DFT results

| crystal | space group | functional | colour parameter L* | colour parameter a* | CIE 1976 b* coordinate | C*ab |
|---|---|---|---|---|---|---|
| Ta4Nb3Mn | P4/mmm | r²SCAN | 80 | 1 | 4 | 4 |
| BiIrTe | P2_1/c | r2SCAN+rVV10 | 76 | 0.00 | -1 | 1 |
| BaCuSi | P2_13 | r²SCAN | 76 | -3 | -2 | 4 |
| BaAuZn | C2/m | r²SCAN | 79 | 1 | 2 | 3 |
| Ca4Rh3C5 | C2/m | r²SCAN | 68 | 1 | 0.00 | 1 |
| Sc6Rh2Al | Immm | r²SCAN | 78 | 1 | 5 | 5 |
| FeCoAl2 | P4/mmm | r²SCAN | 77 | 1 | 9 | 9 |
| ZrPt4 | Imma | r²SCAN | 81 | 0.00 | 2 | 2 |